Computed values

We ran r²SCAN+rVV10 on AlPSe4 [I222] (for T = 300 K) and found that its median heat-carrier speed in the least thermally conductive direction is 1.1 km/s and its median lifetime of phonons carrying heat along the worst-conducting direction is 8.9 ps.
When RbInTe2 [I4/mcm] (for T = 300 K) is calculated with r²SCAN+rVV10, the median heat-carrier speed in the least thermally conductive direction is 0.91 km/s and the median lifetime of phonons carrying heat along the worst-conducting direction is 14 ps.
When ScSe2 [C2/m] (at 600 K) is calculated with r²SCAN, the median heat-carrier speed in the least thermally conductive direction is 1.6 km/s and the median lifetime of phonons carrying heat along the worst-conducting direction is 16 ps.
We ran r²SCAN on Cd4Al6O12S [I-43m] (for T = 600 K) and found that its v_median of heat-carrying phonons is 2.5 km/s.
When NaTbSe2 [R-3m] (for T = 600 K) is calculated with r²SCAN+rVV10, the median heat-carrier speed in the most thermally conductive direction is 1.4 km/s and the median τph (heat carriers, highest-κ direction) is 5.3 ps.
When CaB2C6 [Fmm2] (for T = 600 K) is calculated with r²SCAN, the median heat-carrier speed in the most thermally conductive direction is 9.0 km/s and the median τph (heat carriers, highest-κ direction) is 1.2 ps.
We ran r²SCAN+rVV10 on tetragonal FeS (for T = 600 K) and found that its median heat-carrier speed in the most thermally conductive direction is 2.4 km/s and its median τph (heat carriers, highest-κ direction) is 5.3 ps.
We ran r²SCAN on Sc4SeS5 [C2/m] (for T = 300 K) and found that its median heat-carrier speed in the least thermally conductive direction is 1.7 km/s and its median lifetime of phonons carrying heat along the worst-conducting direction is 18 ps.
When ZnIrAsO6 [P-31c] (at 300 K) is calculated with r²SCAN, the median heat-carrier speed in the most thermally conductive direction is 2.3 km/s and the median τph (heat carriers, highest-κ direction) is 11 ps.
We ran r²SCAN+rVV10 on YCuMnTe3 [Cmcm] (for T = 300 K) and found that its median heat-carrier speed in the most thermally conductive direction is 1.7 km/s and its median τph (heat carriers, highest-κ direction) is 11 ps.
When BaCuTe2O7 [Ama2] (for T = 300 K) is calculated with r²SCAN, the median heat-carrier speed in the most thermally conductive direction is 2.2 km/s and the median τph (heat carriers, highest-κ direction) is 9.7 ps.
We ran r²SCAN+rVV10 on Ba2YAlS5 [Cmc21] (at 600 K) and found that its median heat-carrier speed in the least thermally conductive direction is 2.0 km/s and its median lifetime of phonons carrying heat along the worst-conducting direction is 13 ps.
When Ga5As3Se3 [Pmm2] (for T = 600 K) is calculated with r²SCAN+rVV10, the median heat-carrier speed in the least thermally conductive direction is 1.4 km/s and the median lifetime of phonons carrying heat along the worst-conducting direction is 25 ps.
When SiSe2 [P21/c] (for T = 300 K) is calculated with r²SCAN+rVV10, the median heat-carrier speed in the most thermally conductive direction is 1.2 km/s and the median τph (heat carriers, highest-κ direction) is 12 ps.
When CsTmCoS3 [Cmcm] (for T = 600 K) is calculated with r²SCAN+rVV10, the median heat-carrier speed in the least thermally conductive direction is 1.4 km/s and the median lifetime of phonons carrying heat along the worst-conducting direction is 10 ps.
We ran r²SCAN on Na2CN2 [C2/m] (for T = 300 K) and found that its v_median of heat-carrying phonons is 3.1 km/s.